Computed values

| formula | space group | system | theory | result | lab value |
|---|---|---|---|---|---|
| rock-salt scandium monoselenide (ScSe) | Fm-3m, no. 225 | - | PET-OMAD-S (machine-learned potential) | coefficient of linear expansion at 300 K averaged over the three principal axes 9.667 ppm/K; Gruneisen gamma at 300 K 1.397; Cp (300 K) 47.52 J/(mol K); third-law entropy at 298.15 K 65.22 J/(mol K) | - |
| Sr3CaF8 | Pm-3m | - | PBEsol | coefficient of linear expansion at 300 K averaged over the three principal axes 18.62 ppm/K; Gruneisen gamma at 300 K 1.752; Cp (300 K) 277.9 J/(mol K); third-law entropy at 298.15 K 317.0 J/(mol K) | - |
| rock-salt calcium monosulfide (CaS) | Fm-3m, no. 225 | at 4 GPa | PBE | coefficient of linear expansion at 300 K averaged over the three principal axes 10.81 ppm/K; Gruneisen gamma at 300 K 1.372; Cp (300 K) 46.18 J/(mol K); third-law entropy at 298.15 K 53.62 J/(mol K) | CaS (Fm-3m) at ambient pressure: heat capacity = 47.4 J/(mol K) (single crystal, 298 K), standard entropy = 13.5 cal/(mol K) (crystalline solid, 298.15 K, low-temperature calorimetry); CaS (rock salt, Fm-3m) at ambient pressure: linear thermal expansion coefficient = 17 10⁻⁶/K (298 K) |
| CaPbS2 | P4/mmm, no. 123 | - | PBE | coefficient of linear expansion at 300 K averaged over the three principal axes 17.34 ppm/K; Gruneisen gamma at 300 K 1.848; Cp (300 K) 98.08 J/(mol K); third-law entropy at 298.15 K 150.52 J/(mol K) | - |
| B2 AgLi | - | - | PBE | coefficient of linear expansion at 300 K averaged over the three principal axes 35.05 ppm/K; Gruneisen gamma at 300 K 1.863; Cp (300 K) 48.34 J/(mol K); third-law entropy at 298.15 K 71.32 J/(mol K) | - |
| Sc4Bi3Sb | Pm-3m | - | PET-OMAD-S (machine-learned potential) | coefficient of linear expansion at 300 K averaged over the three principal axes 14.45 ppm/K; Gruneisen gamma at 300 K 1.778; Cp (300 K) 195.84 J/(mol K); third-law entropy at 298.15 K 312.16 J/(mol K) | - |
| diamond-cubic germanium (Ge) | - | - | PBEsol | coefficient of linear expansion at 300 K averaged over the three principal axes 5.922 ppm/K; Gruneisen gamma at 300 K 0.711; Cp (300 K) 23.23 J/(mol K); third-law entropy at 298.15 K 32.54 J/(mol K) | linear thermal expansion coefficient = 5.8 10⁻⁶/K (diamond), Grüneisen parameter = 0.76 (high-temperature value, thermal expansion), heat capacity = 23.4 J/(mol K) (diamond, 298 K), standard entropy = 7.432 cal/(mol K) (diamond cubic, 298.15 K) |
| rock-salt YSb | Fm-3m | - | PBEsol | coefficient of linear expansion at 300 K averaged over the three principal axes 10.76 ppm/K; Gruneisen gamma at 300 K 1.501; Cp (300 K) 49.18 J/(mol K); third-law entropy at 298.15 K 77.86 J/(mol K) | - |
| fcc iridium (Ir) | Fm-3m, no. 225 | - | PBE | coefficient of linear expansion at 300 K averaged over the three principal axes 6.765 ppm/K; Gruneisen gamma at 300 K 2.524; Cp (300 K) 25.07 J/(mol K); third-law entropy at 298.15 K 36.41 J/(mol K) | linear thermal expansion coefficient = 6.8 10⁻⁶/K (293 K), Grüneisen parameter = 2.4 (close-packed), heat capacity = 25.8 J/(mol K) (fcc), standard entropy = 35.48 J/(mol K) (fcc, 298.15 K) |
| rock-salt TaC | Fm-3m | at 4 GPa | PBEsol | coefficient of linear expansion at 300 K averaged over the three principal axes 4.945 ppm/K; Gruneisen gamma at 300 K 1.921; Cp (300 K) 36.92 J/(mol K); third-law entropy at 298.15 K 40.64 J/(mol K) | TaC (B1, Fm-3m) at ambient pressure: heat capacity = 36.85 J/(mol K) (300 K, stoichiometric TaC1.00), standard entropy = 42.4 J/(mol K) (298 K); TaC (Fm-3m) at ambient pressure: linear thermal expansion coefficient = 6.7 10⁻⁶/K (polycrystal, 298 to 1273 K) |
| Li4MgZn3As4 | P-43m | - | PBEsol | coefficient of linear expansion at 300 K averaged over the three principal axes 16.26 ppm/K; Gruneisen gamma at 300 K 1.308; Cp (300 K) 275.8 J/(mol K); third-law entropy at 298.15 K 349.8 J/(mol K); birefringence (n_e − n_o) 0.000 | - |
| lithium zinc phosphide (LiZnP) | F-43m, no. 216 | - | PBEsol | coefficient of linear expansion at 300 K averaged over the three principal axes 14.86 ppm/K; Gruneisen gamma at 300 K 1.332; Cp (300 K) 66.09 J/(mol K); third-law entropy at 298.15 K 73.29 J/(mol K) | - |